triclinic AgI$_4$ (P1); r2SCAN+rVV10; volume: 38.6 Å³/atom
tetragonal HfTiCN (I-4m2); mBEEF; formation energy from the elements: -1.44 eV per atom
HfMnCo (Imma); r²SCAN (remark: metallic, and in good metals electrons carry most of the heat); B/G: 1.73; longitudinal acoustic velocity: 4.73 km/s; shear-wave speed c$_s$: 2.70 km/s; Debye-averaged speed of sound: 3.00 km/s; T$_{Debye}$: 365 K; κ$_{min}$: 0.94 W/(m K)
RbDyZnTe3 (Cmcm), at 300 K; r2SCAN+rVV10; κ$_L$ along a: 2.0 W/(m K); lattice thermal conductivity κ$_l$ in the b direction: 0.41 W/(m K); lattice part of the thermal conductivity along c: 1.1 W/(m K)
MoTeS/WSe$_2$ bilayer; r2SCAN+rVV10; interlayer binding energy: 17.75 meV Å⁻²; interlayer separation: 3.421 Å; interfacial dipole shift: 0.108 eV
orthorhombic MgCaBaSbP (Cmc2$_1$), at 600 K; r2SCAN+rVV10; median free path of the heat carriers: 16 nm; median phonon group velocity (heat-carrying modes): 2.1 km/s; median τ$_{ph}$ (heat carriers): 7.0 ps
tetragonal Pt$_4$ZrCa$_2$Ge$_3$ (P-4m2); r²SCAN; formation energy from the elements: -0.92 eV per atom
trigonal Pt$_2$CoTe$_6$ (P-31m); r2SCAN+rVV10; shear modulus: 35.7 GPa; Young's modulus of elasticity: 88.7 GPa; lateral contraction ratio ν: 0.24; mass density: 9.28 g/cm³; bulk modulus −V(∂P/∂V): 48.1 GPa; universal anisotropy index (5G_V/G$_R$ + K$_V$/K$_R$ − 6): 2.0